Within vdW-DF-cx, C4H5N3O2 (space group P1) (at 4 GPa) (remark: doubtful) is found to have an average electron effective mass of 2.47 m0.